| Crystal | Space group | Case | Functional | Remark | Result |
|---|---|---|---|---|---|
| C14H4Br10 | P-1, No. 2 | - | r2SCAN+rVV10 | - | occupation n_2p per C atom 3.0; occupation n_1s per H atom 0.7; occupied H 1s band center relative to the valence band maximum -5.14 eV; occupation n_4p per Br atom 5.0; occupied Br 4p band center relative to the valence band maximum -2.59 eV |
| Ru | P63/mmc, No. 194 | ruthenium vacancy migration, path: the easiest that leads in all three directions | r2SCAN on a learned potential's paths | - | activation energy for migration in all three dimensions 2.09 eV |
| intermetallic HfIr2Cu | P4/mmm, No. 123 | - | r2SCAN | - | volume-normalised absorption cross-section of a small spherical particle in water over 400–700 nm 9.4 μm²/μm³; volume-normalised absorption cross-section of a small spherical particle in water over 700–1350 nm 4.0 μm²/μm³ |
| D03 Cu3Sb | - | - | r2SCAN | - | Im ε_inter at ħω = 3 eV 14; Im ε_inter at ħω = 5 eV 6.5 |
| calcium yttrium vanadium oxide (Ca2YVO6) | P21/c, No. 14 | - | r2SCAN | - | average Ca Bader charge 1.59 e; average Y Bader charge 2.19 e; average V Bader charge 2.41 e; average O Bader charge -1.30 e |
| ordered TaTe1.5S0.5 | P-1, No. 2 | - | r2SCAN+rVV10 | - | Drude plasma energy ħΩ_p 1.84 eV; square root of the mean-square Fermi velocity 3.08 ×10⁵ m/s; ρ0 × λ 49.5 ×10⁻¹⁶ Ω m²; min. plasma freq. 1.47 eV; ωp,max 2.30 eV; ρλ product along the best axis 34.5 ×10⁻¹⁶ Ω m² |
| TiW2O6 | Pbcn | - | r2SCAN+U | - | D_calc 8.45 g/cm^3; E_compound − E_competing phases 32 meV per atom |
| Zr2WCrB2N2 | Amm2 | - | r2SCAN | - | B0 274 GPa |
| Tb2SiCl2 | P-3m1, No. 164 | interstitial silicon (Si_i), under the most favorable growth conditions for the defect | r2SCAN+rVV10 with HSE06 band edges | further charges may be stable | E_f(q = +4, EF = E_VBM) 2.72 eV; E_f(q = +3, EF = E_VBM) 2.12 eV; E_f(q = +2, EF = E_VBM) 1.79 eV; E_f(q = +1, EF = E_VBM) 1.95 eV; E_f(q = 0, EF = E_VBM) 2.13 eV |
| Na2H2P2O7 | Fddd, No. 70 | - | r2SCAN | - | electron DOS mass mde 0.54 m₀; conduction-band effective DOS at room temperature 1e+19 per cm³; gap to the next-higher conduction band 0.63 eV; mh* 21 m₀; density of states effective mass of holes 14 m₀; hole effective density of states (Nv) at room temperature 1.4e+21 per cm³ |
| intermetallic Ca2PtPd | Fm-3m, No. 225 | - | HSE06 | - | electronic density of states near the Fermi level (within about 0.4 eV) 0.217 states/eV per atom |
| zinc indium fluoride (ZnInF6) | R-3, No. 148 | - | r2SCAN | without LO-TO splitting | top zone-centre optical mode 547 cm^-1 |